DFT results

1. Ga1 Ir1 Sr1 Zn2 in No. 123: r2SCAN Sr 4d PDOS at E$_F$ (states/eV/Sr atom) 0.83, Ir 5d PDOS at E$_F$ (states/eV/Ir atom) 0.38, Zn 3d PDOS at E$_F$ (states/eV/Zn atom) 0.006, Ga 4s PDOS at E$_F$ (states/eV/Ga atom) 0.009, Ga 4p PDOS at E$_F$ (states/eV/Ga atom) 0.29
2. ordered Sn$_{0.25}$Si$_{0.25}$Ge$_{0.5}$ in No. 25, at p = 3 GPa: HSE06 computed direct band gap 0.679 eV
3. Hg1 Se2 Si1 in No. 140: HSE06 computed E$_{gap}$ with SO coupling 0.00 eV
4. Cd1 O8 Pu1 Te2 in No. 12: HSE06 computed E$_{gap}$ 2.71 eV
5. Si1 Ti3 in No. 139: r2SCAN electron occupation of the 3d subshell per titanium atom 3.0, band center ε_3d − E$_F$ of occupied Ti states -1.56 eV, electron occupation of the 3p subshell per silicon atom 3.3, band center ε_3p − E$_F$ of occupied Si states -3.43 eV
6. Au2 Pd1 Sn3 in No. 167: r2SCAN real part of the dielectric constant at a wavelength of 633 nm -21, imaginary part of the dielectric constant at a wavelength of 633 nm 24
7. Al2 Ni2 Pt1 Ru1 in No. 99, neutral Pt on the Al site (8-fold site), 24-atom supercell: HISS DOS within ~0.4 eV of E$_F$ 0.482 states/eV per atom
8. diamond cubic elemental silicon in No. 227, pair made of C in an interstitial position and a substitutional Bi atom: HSE06 (remark: the host may rearrange around Bi_Si–C_i(0)) total spin moment for q = 0 1 μ_B